Calculated properties

| Formula | Symmetry | Functional | Remark | Result |
|---|---|---|---|---|
| Co3FeMnSc | R3m, no. 160 | r2SCAN+rVV10 | - | conventional cell volume (hexagonal axes, 18 atoms) 234.8 Å³; volume per atom 13.04 Å³ |
| HgMgF3 | Pm-3m, no. 221 | DFT-r2SCAN | - | conventional cell volume 63.52 Å³; number of formula units Z 1 |
| Cu4GeS4 | P21/c | DFT-r2SCAN | - | conventional cell volume (72 atoms) 1251 Å³; volume per atom 17.37 Å³ |
| ZrPt4S5Se5 | Cm | rVV10 | - | conventional cell volume (Z = 2) 649.1 Å³; volume per atom 21.64 Å³ |
| Ag3Au2Cd | P-62m | DFT-r2SCAN | - | conventional cell volume 106.6 Å³; number of formula units Z 1 |
| YBa3 | Fm-3m, no. 225 | PET-OMat-S (machine-learned potential) | - | conventional cell volume (Z = 4) 842.3 Å³ |
| In3CuCa | Pnma, no. 62 | DFT-r2SCAN | - | conventional cell volume (Z = 4) 459.6 Å³ |
| TlTeS | P1, no. 1 | N12 | - | conventional cell volume (6 atoms) 189.6 Å³; volume per atom 31.60 Å³ |
| Th3Li2K3P4 | R-3m, no. 166 | r2SCAN+rVV10 | - | conventional cell volume (hexagonal axes) 1128 Å³; number of formula units Z 3 |
| HfAl2Mn3 | P4/mmm | DFT (LDA) | doubtful: it relaxed to a cell whose proportions differ from the given one's by over 8% | conventional cell volume (Z = 1) 78.39 Å³ |
| PtPdCsSe3 | C2/m, no. 12 | r2SCAN+rVV10 | - | conventional cell volume (24 atoms) 664.8 Å³ |
| B2 ZnO | - | revTPSS | - | conventional cell volume (2 atoms) 18.56 Å³ |
| CaZnSe2 | I-42d | DFT-PBEsol | - | conventional cell volume 394.3 Å³; number of atoms in the cell 16 |
| TiFe4Si2 | P42/mnm | DFT-r2SCAN | - | conventional cell volume (Z = 2) 177.4 Å³ |
| WVCN | P3m1, no. 156 | DFT-PBEsol | - | conventional cell volume (8 atoms) 75.90 Å³ |
| Ni2SrGe | P6_3/mmc, no. 194 | DFT-r2SCAN | - | conventional cell volume 152.2 Å³; number of atoms in the cell 8; volume per atom 19.03 Å³ |
| ZnPtPd | I4mm, no. 107 | DFT-r2SCAN | - | conventional cell volume 86.10 Å³; number of atoms in the cell 6 |
| Ni5Ti | Cmmm, no. 65 | DFT-PBEsol | - | conventional cell volume (12 atoms) 131.6 Å³ |
| scheelite VErO4 | - | DFT-PBEsol | - | conventional cell volume (24 atoms) 274.7 Å³; volume per atom 11.45 Å³ |
| Zn3S2Te | I-4m2, no. 119 | DFT-r2SCAN | - | conventional cell volume 267.9 Å³; number of formula units Z 2 |
| NbAs2 | C2/m, no. 12 | DFT-PBEsol | - | conventional cell volume (12 atoms) 212.4 Å³ |
| Zn2PtZr | F-43m, no. 216 | DFT-PBEsol | - | conventional cell volume 253.5 Å³; number of formula units Z 4; volume per atom 15.84 Å³ |
| Ti2HfS6 | C2/m, no. 12 | DFT (LDA) | - | conventional cell volume 332.0 Å³; number of formula units Z 2; volume per atom 18.44 Å³ |
| Ni4O5H2 | P-3m1, no. 164 | r2SCAN+U+rVV10 | - | conventional cell volume (Z = 1) 91.41 Å³ |
| Sn2YLu3C2 | P3m1, no. 156 | DFT-r2SCAN | - | conventional cell volume 168.1 Å³; number of atoms in the cell 8; volume per atom 21.01 Å³ |
| Ni2CaAs2 | I4/mmm, no. 139 | PET-OMat-S (machine-learned potential) | - | conventional cell volume 166.7 Å³; number of formula units Z 2 |
| bcc Al | - | DFT-PBEsol | - | conventional cell volume (2 atoms) 33.28 Å³ |
| 1T-PdSe2 | P-3m1, no. 164 | r2SCAN+D3(BJ) | - | conventional cell volume (3 atoms) 59.23 Å³ |
| Sn3Ge5 | R3 | DFT-r2SCAN | - | conventional cell volume (hexagonal axes, 24 atoms) 599.5 Å³; volume per atom 24.98 Å³ |
| VMg2B6 | P6/mmm, no. 191 | DFT-PBE | - | conventional cell volume 79.38 Å³; number of atoms in the cell 9 |
| Ca2LaBiO6 | R-3 | r2SCAN+D3(BJ)-ATM | - | conventional cell volume (hexagonal axes, Z = 3) 458.3 Å³; volume per atom 15.28 Å³ |
| AlCuCs2Cl6 | Fm-3m, no. 225 | PBE+D4+U | - | conventional cell volume 994.9 Å³; number of atoms in the cell 40 |